Calculated properties

FrGdMnSe$_{3}$ (francium gadolinium manganese selenide) [Cmcm, no. 63] / r²SCAN+rVV10 / largest sphere-integrated spin magnetic moment: 6.99 μ_B / E(best non-AM order) − E(best AM order): -15 meV per magnetic atom
RbGd$_{2}$CuSe$_{4}$ (rubidium gadolinium copper selenide) [Cmcm, no. 63] / r²SCAN+rVV10 / largest sphere-integrated spin magnetic moment: 6.98 μ_B / E(best non-AM order) − E(best AM order): -3.5 meV per magnetic atom
InRuO$_{4}$ (indium ruthenium oxide) [P2$_{1}$/c, no. 14] / r²SCAN / largest sphere-integrated spin magnetic moment: 1.43 μ_B / E(best non-AM order) − E(best AM order): -0.9 meV per magnetic atom
Sr$_{2}$Ru$_{7}$O$_{18}$ (strontium ruthenium oxide) [P$\bar{1}$, no. 2] / r²SCAN / largest sphere-integrated spin magnetic moment: 1.25 μ_B
tavorite-type LiMn(PO$_{4}$)F / r²SCAN+U / largest sphere-integrated spin magnetic moment: 3.39 μ_B
Cr-Rh-Au-Ga compound CrRh$_{4}$AuGa$_{2}$ [P4/mmm, no. 123] / r²SCAN / largest sphere-integrated spin magnetic moment: 2.47 μ_B
Ca-Cr-Al compound Ca$_{2}$CrAl$_{3}$ [P6$_{3}$/mmc, no. 194] / r²SCAN / largest sphere-integrated spin magnetic moment: 3.63 μ_B / E(best non-AM order) − E(best AM order): -66 meV per magnetic atom
orthorhombic LiScPu₂O₈ [Cmmm] / r²SCAN+U / largest sphere-integrated spin magnetic moment: 2.00 μ_B
Cu$_{2}$NiO$_{4}$ (copper nickel oxide) [C2/c, no. 15] / r²SCAN+U / largest sphere-integrated spin magnetic moment: 1.68 μ_B
Fe$_{3}$ZnSb$_{12}$ (iron zinc antimonide) [R$\bar{3}$, no. 148] / r²SCAN / largest sphere-integrated spin magnetic moment: 1.68 μ_B
EuGe$_{3}$ (europium germanide) [P6$_{3}$/mmc, no. 194] / r²SCAN / largest sphere-integrated spin magnetic moment: 6.78 μ_B
Zr-Co-Zn compound ZrCo$_{6}$Zn$_{5}$ [Cmmm, no. 65] / r²SCAN / largest sphere-integrated spin magnetic moment: 1.49 μ_B / E(best non-AM order) − E(best AM order): -31 meV per magnetic atom
Ag$_{2}$MnSiSe$_{4}$ [I$\bar{4}$2m, no. 121] / r²SCAN+rVV10 / largest sphere-integrated spin magnetic moment: 4.30 μ_B
Tl$_{4}$La$_{3}$PuS$_{8}$ (thallium lanthanum plutonium sulfide) [R$\bar{3}$m, no. 166] / r²SCAN+rVV10 / largest sphere-integrated spin magnetic moment: 4.74 μ_B